First-principles data

LaBi2 in C2/m was studied in r²SCAN+rVV10, where its unit cell volume (Z = 4) equals 384.5 Å³.

ZrHfS4 in I41/a was studied in DFT-PBE, where its volume of the unit cell equals 501.6 Å³ and its number of formula units Z equals 4.

Within DFT-PBEsol, Cu3RuCa2O6 in C2/m is found to have a unit cell volume (24 atoms) of 325.3 Å³.

Within DFT-r2SCAN, clinocervantite (SbO2) is found to have a volume of the unit cell (24 atoms) of 309.1 Å³.

Within HISS, Cd3PbSe2Te2 in Cm is found to have a unit cell volume (16 atoms) of 526.2 Å³ and a volume per atom of 32.89 Å³.

hexagonal Co3N was studied in DFT-PBEsol, where its unit-cell volume (8 atoms) equals 73.79 Å³ and its volume per atom equals 9.223 Å³.

Within DFT-r2SCAN, CuPt in P63/mmc is found to have a conventional cell volume of 54.56 Å³, a number of atoms in the cell of 4 and a volume per atom of 13.64 Å³.

Within DFT-HSE06, In2K3Br5 in I4/mmm is found to have a volume of the unit cell (20 atoms) of 743.9 Å³.

Zn2HgCdS4 in Amm2 was studied in Stillinger-Weber (force field), where its conventional cell volume equals 355.8 Å³ and its number of formula units Z equals 2.

YHfRhAs2 in R3m was studied in DFT-r2SCAN, where its conventional cell volume (hexagonal axes, 15 atoms) equals 316.5 Å³.

HgCd2Te3 in C222 was studied in MACE-MPA-0 (machine-learned potential), where its cell volume V (Z = 4) equals 885.0 Å³.

Within PET-OMat-S (machine-learned potential), InNaSe2 in R-3m is found to have a cell volume V (hexagonal axes, 12 atoms) of 299.6 Å³.

Np2CaO6 in C2/c was studied in DFT-r2SCAN, where its cell volume V equals 468.7 Å³ and its number of atoms in the cell equals 36.

CoLaSi in P4/nmm was studied in DFT-PBEsol, where its unit-cell volume equals 114.5 Å³ and its number of formula units Z equals 2.

Within DFT-PBEsol, Co2Fe2Mn3 in Fmmm is found to have a cell volume V (Z = 4) of 299.1 Å³.

Within DFT-PBEsol, Pb2SeTe in P-4m2 is found to have a cell volume V of 170.6 Å³ and a number of atoms in the cell of 4.

Within PET-MAD-S 1.6 (machine-learned potential), L12 Ir3Ta in Pm-3m is found to have a volume of the conventional unit cell of 59.47 Å³ and a number of atoms in the cell of 4.

Within DFT-r2SCAN, TiSn2 in Fddd is found to have a volume of the conventional unit cell (48 atoms) of 1076 Å³.

Ga2CuRh3 in P-3m1 was studied in DFT-PBE, where its conventional cell volume (Z = 1) equals 81.78 Å³.

Within rVV10, Sn3SSe5 in R3 is found to have a volume of the unit cell (hexagonal axes, 27 atoms) of 714.4 Å³ and a volume per atom of 26.46 Å³.

Within DFT-r2SCAN, Mg11La3 in Immm is found to have a conventional cell volume of 765.8 Å³, a number of formula units Z of 2 and a volume per atom of 27.35 Å³.

Ge5STe4 in I4/mmm was studied in DFT-PBE, where its volume of the unit cell (20 atoms) equals 517.9 Å³.

Within MACE-MPA-0 (machine-learned potential), GaAl5P6 in P31m is found to have a unit cell volume of 250.2 Å³, a number of atoms in the cell of 12 and a volume per atom of 20.85 Å³.

Within DFT-PBEsol, Ga2CuTe4 in Aem2 is found to have a unit cell volume of 785.2 Å³ and a number of atoms in the cell of 28.

Within DFT (LDA), In2Sc2S in R-3m is found to have a cell volume V (hexagonal axes, Z = 3) of 317.1 Å³ and a volume per atom of 21.14 Å³.

Within DFT-r2SCAN, W2TlNaO8 in I-4 is found to have a cell volume V (24 atoms) of 298.8 Å³.

Within DFT-PBEsol, Ti8C2N3 in C2/m is found to have a unit cell volume (26 atoms) of 301.3 Å³.

TaYP2Cl2 in R-3m was studied in DFT-PBE, where its unit cell volume (hexagonal axes, 18 atoms) equals 395.2 Å³.

SbNbO4 in Cmc21 was studied in DFT-HSE06, where its unit cell volume equals 335.0 Å³ and its number of atoms in the cell equals 24.

Within DFT-HSE06, Pb4K3CsO6 in R3 is found to have a volume of the conventional unit cell (hexagonal axes) of 998.4 Å³ and a number of formula units Z of 3.

Within DFT-r2SCAN, Ga6Ni4Fe in Immm is found to have a conventional cell volume (Z = 2) of 280.1 Å³.

GaAu11Ba in C2/m was studied in DFT-r2SCAN, where its unit cell volume (26 atoms) equals 510.4 Å³.